Simulation summary

Calculations on TaMoSe4 (space group P-6m2) with rev-vdW-DF2 yield a volume of the unit cell (6 atoms) of 126.9 Å³.

With LDA, we obtain for InAl3As2Sb2 (space group Pm, no. 6) a volume of the unit cell of 211.5 Å³, a number of atoms in the cell of 8 and a volume per atom of 26.44 Å³.

Calculations on Fe8Co5Ni3 (space group P2/m, no. 10) with EAM (force field) (remark: doubtful: it relaxed to a cell whose proportions differ from the given one's by over 8%) yield a volume of the unit cell (Z = 1) of 182.9 Å³ and a volume per atom of 11.43 Å³.

With PET-OMat-S (machine-learned potential), we obtain for Ge3Sn2SeTe4 (space group Cm, no. 8) a volume of the unit cell of 591.3 Å³ and a number of formula units Z of 2.